| Compound | Symmetry | System | Method | Result |
|---|---|---|---|---|
| rock-salt strontia | Fm-3m, no. 225 | nitrogen replacing oxygen, in the growth that favours it most | r2SCAN with HSE06 band edges | ΔE<sub>f</sub>(q = -1) with the Fermi energy at the VBM 3.63 eV |
| K<sub>4</sub>HClBr<sub>2</sub> | P2/m, no. 10 | - | HSE06+BSE | binding energy of the first direct exciton 1.567 eV; spectral position of the lowest-energy bright exciton 3.474 eV; n(589 nm) with excitonic effects 1.851 |